Simulation summary

NiSc3C4 (space group Immm, No. 71) | r²SCAN | hyperbolic window width 0.23 eV | average interband ε₂ between 800 and 2500 nm 25
Sn2CuY (space group P4/nmm, No. 129) | r²SCAN | hyperbolic window width 0.00 eV | average interband ε₂ between 800 and 2500 nm 42
Y3NiRu (space group Pmmn) | r²SCAN | hyperbolic window width 0.00 eV | average interband ε₂ between 800 and 2500 nm 34
Al4GaAg3 (space group Pmn21, No. 31) | r²SCAN | hyperbolic window width 0.00 eV | average interband ε₂ between 800 and 2500 nm 82